Computed values

Q: What does DFT (r2SCAN) give for the Ba-Mg-Al compound BaMg$_{3}$Al (P2$_{1}$/m, No. 11)?
A: The C$_{46}$ is -2.0 GPa.

Q: What does DFT (r2SCAN) give for the platinum copper boride Pt$_{6}$Cu$_{5}$B (Immm, No. 71)?
A: The real part of the dielectric constant at a wavelength of 633 nm is -5.1 and the imaginary dielectric function ε$_{2}$(633 nm) is 23.

Task: estimate the DFT (r2SCAN) result for Bi on Si's site next to interstitial F in diamond cubic Si (Fd-3m).
Answer: transition level ε(+2/0) measured from the VBM -0.12 eV

Q: What does HSE06+SOC give for ordered In$_{0.25}$Ga$_{0.75}$As (P-43m, No. 215)?
A: The σ/τ (undoped, 600 K) is 0.00055 ×10¹⁸ per Ω m s and the σ/τ (undoped, 900 K) is 0.018 ×10¹⁸ per Ω m s.

Task: estimate the r2SCAN+SOC result for the cesium sodium palladium arsenide CsNaPdAs$_{2}$ (Cmcm, No. 63).
Answer: energy separation of the spin-split valence bands 0.00 meV, spin-splitting coefficient α$_{VB}$ 0.00 eV Å, conduction-electron spin splitting 0.00 meV and SOC-induced spin-splitting parameter α (conduction band) 0.00 eV Å

Q: What does r2SCAN+rVV10 give for Gd2PdAuSe5 (P-1) (remark: the magnetic order is undecided)?
A: The largest site-resolved magnetic moment is 6.99 μ_B, the magnetisation μ$_{0M}$ is 0.01 T, the magnitude of the spin polarisation of the Fermi-level density of states is 3 % and the min(E$_{non}$-FM) − E$_{FM}$ is -3 meV per magnetic atom.

Q: What does BEEF-vdW give for CeCuOS (P4/nmm)?
A: The mean density of states in a window of roughly ±0.2 eV centred on E$_{F}$ is 1.516 states/eV per atom, the spin polarisation near the Fermi level is 99.97 % and the largest single-site spin moment (m$_{max}$) is 0.954 μ_B.

Task: estimate the DFT (r2SCAN) result for the U-Cu-Au compound UCu$_{4}$Au (F-43m, No. 216).
Answer: U spin moment magnitude (with SOC) 2.00 μ_B

Q: What does optB88-vdW give for a (11-20) slab of Sr-Ir-Cu-Zn compound SrIrCuZn (R3m, No. 160) (film thickness 4.3 Å) (remark: doubtful: it includes the strain energy of another functional's geometry)?
A: The surface energy per unit area is 1.08 J/m².

Q: What does DFT (r2SCAN) give for GdMgAg2 (Fm-3m)?
A: The electronic density of states at the Fermi level N(E$_{F}$) is 0.71 per eV per atom.

Q: What does DFT (PBEsol) give for La$_{2}$Cu$_{2}$SbP (P-6m2, No. 187)?
A: The formation energy from the elements is -0.86 eV per atom.

Task: estimate the hybrid DFT (HSE06) result for the Cu-Ni-Al compound Cu$_{2}$NiAl$_{3}$ (P4/mmm, No. 123) (fixed Ru$_{2}$NiAl$_{3}$ cell).
Answer: calculated band gap 0.00 eV

Task: estimate the DFT (r2SCAN) result for TiAsTe(001) surface (Immm, No. 71) (Te-terminated, with Ti beneath).
Answer: E$_{vac}$ − E$_{F}$ 5.05 eV

Q: What does r2SCAN+rVV10 give for the barium magnesium plutonium sulfide Ba$_{2}$MgPuS$_{5}$ (Cmc2$_{1}$, No. 36)?
A: The electron band mass is 11.00 m_e.

Q: What does DFT (r2SCAN) give for Hf3RhCu2 (Cmmm)?
A: The electronic density of states at the Fermi level N(E$_{F}$) is 0.82 per eV per atom.

Task: estimate the optB88-vdW result for Ga$_{2}$AlInN$_{2}$As$_{2}$ (Pm, No. 6) (remark: doubtful: it includes the strain energy of another functional's geometry).
Answer: formation energy from the elements -0.38 eV per atom

Task: estimate the r2SCAN+SOC result for holes in RbAlF4 (P4/mmm) (remark: The holes are so heavy that they may hop rather than move in bands, which the calculation assumes).
Answer: maximum S²σ/τ at room temperature 23 ×10¹⁰ W/(m K² s), maximum S²σ/τ at 600 K 31 ×10¹⁰ W/(m K² s) and maximum S²σ/τ at 900 K 34 ×10¹⁰ W/(m K² s)

Task: estimate the DFT (r2SCAN) result for the Ag-In-Ga compound AgInGa$_{6}$ (Pmm2, No. 25).
Answer: imaginary part of the interband dielectric function at 3 eV 11 and imaginary part of the interband dielectric function at 5 eV 2.2

Q: What does DFT (r2SCAN) give for V9S16 (C2/m)?
A: The density is 2.89 g/cm^3, the formation energy with respect to competing phases is 43 meV/atom, the energy of cohesion is 4.66 eV per atom and the total density of states (TDOS) at E$_{F}$ is 0.25 per eV per atom.

Task: estimate the r2SCAN+U result for Ba2CoSbO6 (I4/mmm) (at 300 K).
Answer: 50% thermal conductivity accumulation frequency at 100 nm grain size 99 cm^-1 and 90% thermal conductivity accumulation frequency at 100 nm grain size 296 cm^-1

Q: What does hybrid DFT (HSE06) give for holes in lithium neodymium germanide LiNdGe (P-62m, No. 189)?
A: The S at carrier concentration 1e+18 cm⁻³ and T = 900 K is -32 μV/K and the S at carrier concentration 1e+21 cm⁻³ and T = 900 K is 119 μV/K.

Q: What does r2SCAN shifted to the HSE06 gap give for BaPd3F9 (C2221)?
A: The refractive index extrapolated to infinite wavelength is 2.22, the high-frequency dielectric constant is 4.95, the RI at 589 nm is 2.12, the double refraction at long wavelengths is 0.477, the refractive-index anisotropy at 589 nm is 0.308 and the photon energy at which the direct absorption coefficient reaches 1 μm⁻¹ is 1.13 eV.

Q: What does DFT (r2SCAN) give for Ti$_{2}$CP (P6$_{3}$/mmc, No. 194) (remark: metallic, and in good metals electrons carry most of the heat)?
A: The Wiedemann–Franz electronic thermal conductivity at room temperature is 23 W/(m K), the B/G ratio is 1.54, the longitudinal sound velocity v$_{L}$ is 8.91 km/s, the S-wave velocity V$_{S}$ is 5.25 km/s, the Debye-averaged speed of sound is 5.82 km/s, the characteristic Debye temperature Θ is 744 K and the minimum lattice thermal conductivity is 2.0 W/(m K).

Task: estimate the DFT (r2SCAN) result for the Nb-Ni-Pd compound NbNiPd (Cmcm, No. 63).
Answer: formation energy from the elements -0.33 eV per atom

Task: estimate the r2SCAN with HSE06 band edges result for substitutional Ti on the Ta site (Ti$_{Ta}$) in natrotantite (Na$_{2}$Ta$_{4}$O$_{11}$) (at (0.36, 0, 0.25) on a 18e lattice site).
Answer: transition level ε(-1/-2) measured from the VBM 4.57 eV and transition level ε(-1/-2) measured down from the CBM 0.44 eV

Q: What does r2SCAN with HSE06 band edges give for substitutional Mg on the Ho site (Mg$_{Ho}$) in Ba$_{2}$Ho(BO$_{3}$)$_{2}$Cl (P2$_{1}$/m, No. 11) (remark: further charges may be stable)?
A: The emission FWHM at room temperature for electron capture in charge state 0 is 0.78 eV.

Q: What does SOGGA give for the manganese platinum silicide MnPt$_{7}$Si$_{2}$ (I4/mmm, No. 139) (-3% [001] uniaxial strain, lateral dimensions fixed)?
A: The mean density of states in a window of roughly ±0.2 eV centred on E$_{F}$ is 0.431 states/eV per atom, the spin polarisation near the Fermi level is 11.79 % and the largest single-site spin moment (m$_{max}$) is 3.695 μ_B.

Q: What does DFT (r2SCAN) give for the gallium zirconium nitride GaZr$_{3}$N$_{2}$ (P6$_{3}$/mmc, No. 194)?
A: The real part of the dielectric constant at a wavelength of 633 nm is -1.9 and the imaginary dielectric function ε$_{2}$(633 nm) is 25.

Q: What does DFT (PBEsol) give for BaCaMgMoO$_{6}$ (F-43m, No. 216)?
A: The calculated band gap is 2.09 eV.

Task: estimate the DFT (r2SCAN) result for the Y-Pd-Bi compound YPd$_{12}$Bi$_{3}$ (P4/mmm, No. 123).
Answer: average volume of yttrium atoms by Bader partitioning 13.2 Å3, average volume of palladium atoms by Bader partitioning 17.1 Å3 and average volume of bismuth atoms by Bader partitioning 18.8 Å3

Task: estimate the DFT (r2SCAN) result for an Ag interstitial defect (Ag$_{i}$) in calcium fluosilicate (Fm-3m, No. 225).
Answer: binding energy of a single interstitial Ag atom -3.31 eV, V(host + one Ag atom) − V(host) 9.0 Å3 and change in total magnetization of the cell upon insertion of one Ag atom 1 μ_B

Q: What does r2SCAN with HSE06 band edges give for S on O's site in KPO3 (P21/c) (site 4e at 0.27 0.55 0.03, in the growth that favours it most) (remark: further charges may be stable)?
A: The formation energy at the VBM for charge state +2 is -2.49 eV and the formation energy at the VBM for charge state +1 is -1.07 eV.